Simulation summary

Formula, Space group, System, Theory, Remark, Surface energy per unit area [J/m^2]
Cl1 H1 Ni1 O1, "P63mc, #186", "(11-20)-oriented surface, t_film = 6.6 Å", HISS, doubtful: it includes the strain energy of another functional's geometry, 0.39